Simulation summary

DFT (r2SCAN) predicts that NaLi2NpO4 (space group Cm, No. 8) has an E above hull of 40 meV atom⁻¹, a cohesive energy per atom of 5.11 eV per atom, a crystallographic density Dx of 6.13 g/cm3 and a formation enthalpy with spin-orbit coupling of -2.637 eV per atom.
r2SCAN+rVV10 gives C22H18Cl2N2Pd (space group P-1, No. 2) an E above hull of 206 meV atom⁻¹, a cohesive energy per atom of 5.13 eV per atom and a crystallographic density Dx of 1.70 g/cm3.